r2SCAN+rVV10 gives Tl2Cr2SiTe6 [C2/m] a magnetic moment of 0.00 μB per atom.